Cu3Au-type TiIr₃ / LDA / unit cell volume: 55.08 Å³ / number of formula units Z: 1
rhombohedral Cu₃Se₂ in R32 / GGA-PBEsol / unit cell volume (hexagonal axes): 242.8 Å³ / number of formula units Z: 3
rhombohedral Mg₄Ag₃Zn in R3̄m / r²SCAN / cell volume V (hexagonal axes): 428.6 Å³ / number of atoms in the cell: 24
trigonal KNaTeO₃·3H₂O in P31c / r²SCAN / cell volume V (Z = 2): 326.1 Å³
orthorhombic Ca₃FeF₈ in Cmcm / PBE+U / volume of the conventional unit cell: 736.8 Å³ / number of formula units Z: 4
hexagonal Au₂Ga₂Sb in P6₃/mmc / r²SCAN / cell volume (Z = 2): 209.7 Å³ / volume per atom: 20.97 Å³
cubic SnBi in Fm3̄m / LDA / volume of the conventional unit cell (8 atoms): 241.9 Å³
orthorhombic MnSn₂ in Fddd / r²SCAN / cell volume V (48 atoms): 1003 Å³